Simulation summary

DFT (r2SCAN) predicts that monoclinic GaCsSe₂ (space group C2/c, no. 15) has a unit cell volume of 559.9 Å³ and a number of atoms in the cell of 16.
DFT (r2SCAN) gives rhombohedral Al₃GaTi₂ (space group R3̄m, no. 166) a cell volume V (hexagonal axes, 18 atoms) of 281.0 Å³.
optB88-vdW predicts that ScNbP2 (space group R3m) has a unit-cell volume (hexagonal axes) of 209.2 Å³ and a number of formula units Z of 3.
WC gives hexagonal TlY₂CsSe₄ (space group P6̄m2, no. 187) a cell volume V of 235.4 Å³ and a number of formula units Z of 1.
HSE06+D3 predicts that orthorhombic Cu₂CsI₃ (space group Cmcm, no. 63) has a cell volume of 785.8 Å³ and a number of formula units Z of 4.
DFT (r2SCAN) predicts that rhombohedral NiCoSi₄ (space group R3̄m, no. 166) has a unit cell volume (hexagonal axes) of 227.5 Å³ and a number of formula units Z of 3.
PBEsol+U predicts that Ba2TiSnO6 (space group P4/mmm) has a unit cell volume (Z = 1) of 135.6 Å³ and a volume per atom of 13.56 Å³.
DFT-PBEsol gives monoclinic ZrGeSiO₆ (space group P2, no. 3) a unit cell volume (Z = 1) of 164.3 Å³.
DFT-PBEsol predicts that trigonal InAuSe₂ (space group P3m1, no. 156) has a volume of the unit cell (Z = 1) of 109.8 Å³ and a volume per atom of 27.45 Å³.
PET-MAD-S 1.6 (machine-learned potential) predicts that TiIrSi2 (space group P21/m) has a unit cell volume (Z = 2) of 113.0 Å³ and a volume per atom of 14.12 Å³.
rMS-RPBEl predicts that monoclinic BiScLi₂Te₄ (space group P2/m, no. 10) has a unit cell volume of 228.0 Å³ and a number of atoms in the cell of 8.
DFT (LDA) predicts that tetragonal UAsTe (space group I4/mmm, no. 139) has a conventional cell volume (12 atoms) of 276.4 Å³.
DFT-PBE gives tetragonal OsNi₃ (space group I4/mmm, no. 139) a unit cell volume (8 atoms) of 93.28 Å³ and a volume per atom of 11.66 Å³.
HSE06+D3 predicts that monoclinic Mg(SO₃F)₂·H₂O (space group P2/c, no. 13) has a conventional cell volume (Z = 2) of 352.8 Å³.
DFT-PBEsol predicts that LiMgPdSn-type CoFeMnSi has a unit cell volume of 169.5 Å³ and a number of formula units Z of 4.
r2SCAN+D4 predicts that monoclinic AuHg₂Se₂F (space group C2/m, no. 12) has a unit cell volume (12 atoms) of 299.9 Å³.
DFT (r2SCAN) predicts that MgNiIr4Zn2 (space group Pmn21) has a volume of the unit cell of 219.2 Å³, a number of formula units Z of 2 and a volume per atom of 13.70 Å³.
DFT-PBEsol predicts that rhombohedral AgSrBa₂ (space group R3m, no. 160) has a volume of the conventional unit cell (hexagonal axes, 12 atoms) of 583.3 Å³ and a volume per atom of 48.61 Å³.
DFT (r2SCAN) gives tetragonal Ni₂SmGe₂ (space group I4/mmm, no. 139) a unit cell volume of 163.1 Å³ and a number of formula units Z of 2.
DFT-PBE gives hexagonal In₃CoTm₈ (space group P6₃mc, no. 186) a unit-cell volume of 627.6 Å³ and a number of formula units Z of 2.
GAM predicts that orthorhombic PdBaTe (space group Cmcm, no. 63) has a unit cell volume of 380.5 Å³ and a number of formula units Z of 4.
DFT (r2SCAN) predicts that Nb4NiB (space group P4/mcc) has a unit cell volume of 175.6 Å³ and a number of atoms in the cell of 12.
r2SCAN+rVV10 gives ScSe2 (space group P-3m1) a unit-cell volume of 73.50 Å³ and a number of formula units Z of 1.
SevenNet-l3i5 (machine-learned potential) gives tetragonal SnCe₂SiO₈ (space group I4̄m2, no. 119) a cell volume (24 atoms) of 343.2 Å³.